r2SCAN predicts that ScNiPtIn (F-43m) has a second-order elastic constant C11 of 172 GPa, a second-order elastic constant C12 of 131 GPa and a second-order elastic constant C44 of 76.1 GPa.

r2SCAN+U gives CuCr2O6 (P-1) a second-order elastic constant C11 of 188 GPa, a second-order elastic constant C12 of 17.6 GPa, a second-order elastic constant C13 of 69.9 GPa, a second-order elastic constant C22 of 81.6 GPa, a second-order elastic constant C23 of 26.9 GPa and a second-order elastic constant C33 of 89.5 GPa.

r2SCAN gives La2Rh2Au (Cmmm) a second-order elastic constant C11 of 123 GPa, a second-order elastic constant C12 of 56.1 GPa, a second-order elastic constant C13 of 74.8 GPa, a second-order elastic constant C22 of 102 GPa, a second-order elastic constant C23 of 51.5 GPa and a second-order elastic constant C33 of 135 GPa.

r2SCAN+U gives Ca4ZnCoSi4O14 (P-4) a second-order elastic constant C16 of 0.6 GPa.

r2SCAN predicts that HfPd (Cmcm) has a second-order elastic constant C44 of 76.8 GPa, a second-order elastic constant C55 of 81.4 GPa and a second-order elastic constant C66 of 4.7 GPa.

r2SCAN gives Ti4Nb2Mo (P-1) a second-order elastic constant C45 of 2.5 GPa, a second-order elastic constant C46 of -6.4 GPa and a second-order elastic constant C56 of -9.9 GPa.

r2SCAN gives NaNbO2 (P63/mmc) a second-order elastic constant C11 of 391 GPa, a second-order elastic constant C12 of 116 GPa, a second-order elastic constant C13 of 56.4 GPa, a second-order elastic constant C33 of 267 GPa and a second-order elastic constant C44 of 83.7 GPa.

r2SCAN+rVV10 predicts that Ag2MnSnTe4 (I-42m) has a second-order elastic constant C11 of 52.8 GPa, a second-order elastic constant C12 of 39.9 GPa, a second-order elastic constant C13 of 38.7 GPa, a second-order elastic constant C33 of 55.4 GPa, a second-order elastic constant C44 of 16.8 GPa and a second-order elastic constant C66 of 18.0 GPa.

r2SCAN gives Er2Ni2Ga (Immm) a second-order elastic constant C44 of 22.2 GPa, a second-order elastic constant C55 of 38.7 GPa and a second-order elastic constant C66 of 63.4 GPa.

r2SCAN gives Y4MgZn (P4/mmm) a second-order elastic constant C11 of 81.7 GPa, a second-order elastic constant C12 of 24.4 GPa, a second-order elastic constant C13 of 37.7 GPa, a second-order elastic constant C33 of 57.7 GPa, a second-order elastic constant C44 of 44.8 GPa and a second-order elastic constant C66 of 29.0 GPa.

r2SCAN gives NaBaP3O9·3H2O (P-1) a second-order elastic constant C24 of 2.2 GPa, a second-order elastic constant C25 of -3.1 GPa, a second-order elastic constant C26 of 0.1 GPa, a second-order elastic constant C34 of 2.5 GPa, a second-order elastic constant C35 of -2.1 GPa and a second-order elastic constant C36 of 5.9 GPa.

r2SCAN predicts that Be2Si2AsP3 (C2) has a second-order elastic constant C46 of 0.5 GPa.